Pt$_{3}$Pd$_{2}$B$_{2}$ (C2/m) was studied in r²SCAN, where its absolute value of the nuclear quadrupole coupling constant of boron equals 0.553 MHz and its frequency of the uppermost B NQR line equals 0.280 MHz.
Within PBEsol, CoSr$_{3}$O$_{6}$ (C2/m) is found to have a lowest Γ-point phonon frequency excluding acoustic modes (imaginary reported as negative) of 61.40 cm^-1.
Within r²SCAN, Hf3CuGa3 (C2/m) is found to have a mean net atomic charge of Hf from Bader analysis of 1.41 e, a mean net atomic charge of Cu from Bader analysis of -0.79 e and a mean net atomic charge of Ga from Bader analysis of -1.14 e.
Within r²SCAN, PdLi$_{2}$ (P6/mmm) is found to have a 4d orbital population per Pd atom (occupied states) of 9.6 and a band center ε_4d − E$_{F}$ of occupied Pd states of -2.66 eV.
Sc$_{2}$CHF (P3m1) was studied in r²SCAN, where its energy above the convex hull equals 25 meV atom⁻¹, its atomisation energy per atom equals 5.47 eV per atom and its crystallographic density D$_{x}$ equals 3.52 g/cm³.
The (110) surface of Al$_{9}$Pd$_{2}$Sr (I4$_{1}$/amd) (SrAl-terminated, with 2 Al beneath) was studied in r²SCAN, where its vacuum work function equals 3.4 eV.
Within HSE06+D3, H$_{5}$NCl$_{2}$ (Imm2) (at 4 gigapascals) is found to have a lowest Γ-point phonon frequency excluding acoustic modes (imaginary reported as negative) of 124.0 cm^-1.
Within r²SCAN, V$_{6}$MgO$_{15}$ (Cm) is found to have a μ$_{0M}$ of 0.091 T and an electron spin polarisation at ε$_{F}$ of 100 %.
Within LDA, chalcopyrite magnesium silicon arsenide ((001) plane strained biaxially by +1.5%) is found to have a lowest Γ-point phonon frequency excluding acoustic modes (imaginary reported as negative) of 74.81 cm^-1.
Within r²SCAN+rVV10, 119Sn Mössbauer spectroscopy of SnSc$_{4}$Te$_{3}$ (I4/mmm) is found to have a tin isomer shift referenced to SnO$_{2}$ or CaSnO$_{3}$ of 1.86 mm/s, a Sn quadrupole splitting of 0.37 mm/s, a V$_{zz}$ at the Sn nucleus of -4.48 ×10²¹ V/m² and an asymmetry parameter η of the Sn EFG tensor of 0.00.
Within PBEsol+DMFT, ScFe$_{2}$MoN (P4/mmm) (remark: not the ground state) is found to have a calculated VBM–CBM gap of 0.0 eV.
Within HSE06, HfTiN (Cmmm) is found to have a calculated VBM–CBM gap of 0.0 eV.
GaFeV$_{6}$ (Pm$\bar{3}$) was studied in r²SCAN with spin–orbit coupling, where its net spin magnetization equals 0.08 T.
A substitutionally disordered alloy of In$_{0.622}$Al$_{0.378}$Sb (F$\bar{4}$3m) was studied in r²SCAN+rVV10, where its enthalpy of formation equals -0.2 eV per atom.
Within r²SCAN+rVV10, USr$_{2}$Cs$_{3}$Se$_{6}$ (C2/m) is found to have a mean net atomic charge of Cs from Bader analysis of 0.77 e, a mean net atomic charge of Sr from Bader analysis of 1.51 e, a mean net atomic charge of U from Bader analysis of 2.05 e and a mean net atomic charge of Se from Bader analysis of -1.23 e.
Within r²SCAN+rVV10 with HSE06 band edges, the hydrogen interstitial in Zn$_{3}$TeSe$_{2}$ (Cc) is found to have a (+1/−1) CTL above the VBM of 1.25 eV and a (+1/−1) CTL below the CBM of 1.02 eV.